DFT results

Q: What does r2SCAN+U give for F6MoSr in #2?
A: The constant-volume heat capacity (Cv, 50 K) is 44.0 J/(mol K), the constant-volume heat capacity (Cv, 100 K) is 93.6 J/(mol K), the constant-volume heat capacity (Cv, 200 K) is 144.8 J/(mol K), the constant-volume heat capacity (Cv, 298 K) is 168.8 J/(mol K), the constant-volume heat capacity (Cv, 600 K) is 190.4 J/(mol K) and the constant-volume heat capacity (Cv, 1000 K) is 196.0 J/(mol K).